Simulation summary

[rev-vdW-DF2] lanthanum yttrium sulfide LaYS4 (space group P21, #4): M_tot = 0.00 μB per formula unit
[r2SCAN+U] copper cobalt oxide CuCo3O4 (space group P42/mmc, #131): M_tot = 0.00 μB per formula unit
[DFT-r2SCAN] tungsten molybdenum gallium boride WMo2GaB3 (space group Cmcm, #63): M_tot = 0.00 μB per formula unit
[r2SCAN+rVV10] dittmarite-type KNiPO4·H2O: M_tot = 0.00 μB per formula unit
[DFT-r2SCAN] Li2Zn3P2H2 (space group P3m1, #156): M_tot = 0.00 μB per formula unit
[DFT-r2SCAN] rubidium manganese selenide RbMn5Se8 (space group C2/m, #12): M_tot = 20.00 μB per formula unit
[DFT-HSE06] Y2CSe (space group R-3m): M_tot = 0.00 μB per formula unit
[r2SCAN+U] CsMnF4·2H2O (space group C2/c, #15): M_tot = 4.00 μB per formula unit
[DFT-r2SCAN] sodium lithium telluride NaLiTe (space group Pnma, #62): M_tot = 0.00 μB per formula unit
[DFT-HSE06] cesium gold selenide CsAuSe2 (space group P4/mbm, #127): M_tot = 0.00 μB per formula unit
[DFT-r2SCAN] magnesium nickel cobalt oxide Mg5Ni2Co3O9 (space group Pmm2, #25): M_tot = 0.00 μB per formula unit
[HSE03] Mn2PBr (space group P3m1): M_tot = 0.00 μB per formula unit
[DFT-PBEsol] TiNi5Pt5ZnAl8 (space group I-4m2): M_tot = 0.00 μB per formula unit
[DFT-r2SCAN] sodium indium selenide NaIn4Se5 (space group I4/m, #87): M_tot = 0.00 μB per formula unit
[DFT-r2SCAN] CoNi7 (space group Fm-3m): M_tot = 7.10 μB per formula unit
[DFT-r2SCAN] Y3Pd2 intermetallic (space group R-3, #148): M_tot = 0.00 μB per formula unit
[DFT-HSE06] Rb3P7 (space group P41): M_tot = 0.00 μB per formula unit
[DFT-HSE06] barium cobalt nitride Ba2CoN2 (space group I4/mmm, #139) (remark: other calculations of this phase find no net moment): M_tot = 1.0 μB per formula unit
[DFT-PBE] lithium strontium aluminum oxide LiSr2AlO4 (space group Cmc21, #36): M_tot = 0.00 μB per formula unit
[mBEEF] barium lanthanum cobalt oxide BaLaCoO4 (space group I4mm, #107) (remark: other calculations of this phase find no net moment): M_tot = 2.76 μB per formula unit
[r2SCAN+rVV10] Cs2PtI4Cl2 (space group I4/mmm): M_tot = 0.00 μB per formula unit
[r2SCAN+rVV10] lanthanum bismuth telluride La3BiTe2 (space group Cmmm, #65): M_tot = 0.00 μB per formula unit
[DFT-r2SCAN] ytterbium yttrium antimonide Yb2Y2Sb3 (space group I213, #199): M_tot = 1.00 μB per formula unit
[DFT-r2SCAN] TiFe7 (space group Im-3m): M_tot = 15.46 μB per formula unit
[r2SCAN+rVV10] Y2MgCBr4 (space group P-3m1, #164): M_tot = 0.00 μB per formula unit
[DFT-r2SCAN] lithium titanium oxide LiTiO2 (space group Pmc21, #26): M_tot = 0.51 μB per formula unit
[DFT-r2SCAN] copper mercury rhenium oxide CuHgReO4 (space group F-43m, #216): M_tot = 0.00 μB per formula unit
[DFT-r2SCAN] Zr2Zn3 intermetallic (space group I4/mmm, #139): M_tot = 0.00 μB per formula unit
[r2SCAN+rVV10] alpha-Mg2SiO4: M_tot = 0.00 μB per formula unit
[DFT-PBE] Fe3Co2Ni intermetallic (space group Cmmm, #65) (remark: another spin order may be lower): M_tot = 12.30 μB per formula unit
[r2SCAN+D3(BJ)] C10H24Cu2N4O8 (space group P-1, #2) (remark: not the ground state): M_tot = 2.00 μB per formula unit
[DFT (LDA)] Ti5Fe3Rh5Sn5 intermetallic (space group I-4m2, #119): M_tot = 0.00 μB per formula unit